First-principles data

compound, symmetry, system, method, remark, result
Ir2NdGe2, P4/nmm, -, r2SCAN, 4f levels left out, energy above hull (E_hull) 0.0 meV/atom; N(EF) 0.49 per eV per atom; bare electronic specific heat coefficient γ 5.80 mJ/(mol K²); density ρ 12.25 g/cm^3; ΔHf (incl. SOC) -0.850 eV atom⁻¹
Ni2CuAuSe8, C2/m, on the lattice of Ni2CuAuTe8, PBEsol+DMFT, -, electronic specific heat coefficient Cel/T 17.88 mJ/(mol K²)